Calculated properties

| Crystal | Space group | Method | Remark | Magnetic moment [μB per formula unit] |
|---|---|---|---|---|
| F12Fr2LiPd3 | R-3m, rhombohedral | r2SCAN meta-GGA | - | 1.00 |
| VCu8 | I4/mmm | DFT (PBEsol) | another spin order may be lower | 2.39 |
| F6NiPd | R-3, rhombohedral | r2SCANh | - | 2.0 |
| RbKO | F-43m | r2SCAN+rVV10 | - | 0.00 |
| As2NiO4 | P42/mbc, tetragonal | DFT (PBE) | other calculations of this phase find no net moment | 2.00 |
| GePd6Sn2 | Pnma, orthorhombic | r2SCAN meta-GGA | - | 0.00 |
| CoMo | R-3m, rhombohedral | r2SCAN meta-GGA | the magnetic order is undecided | 1.15 |
| FeB-type SiZr | - | r2SCAN meta-GGA | - | 0.00 |
| Fe4Pt | I4/m, tetragonal | r2SCAN+rVV10 | - | 11.93 |
| CdSi7P2 | I-4m2 | r2SCAN meta-GGA | - | 0.00 |
| AlS2Tl | C2/c, monoclinic | r2SCAN meta-GGA | - | 0.00 |
| As2BaCuO7 | P21/c, monoclinic | r2SCAN meta-GGA | - | 0.00 |
| CoSiTa | Pnma, orthorhombic | r2SCAN meta-GGA | - | 0.00 |
| BaBe4Ir4 | P42/n, tetragonal | r2SCAN meta-GGA | - | 0.00 |
| GeScSe3 | R-3, rhombohedral | HSE06+D3 | - | 0.00 |
| PtTe | R-3m, rhombohedral | rev-vdW-DF2 | - | 0.00 |